| formula | space group | theory | unit cell volume (Z = 2) [Å³] |
|---|---|---|---|
| InZn$_{2}$CuSe$_{4}$ | I$\bar{4}$2m, no. 121 | r2SCAN+rVV10 | 372.8 |